When a neutral Si vacancy defect (VSi) (6-fold site) in Sr10Si10O (C2/m, #12) (periodic cell with 42 atoms) is calculated with r2SCAN+D4+SOC, the DOS within ~0.4 eV of EF is 0.279 states/eV per atom.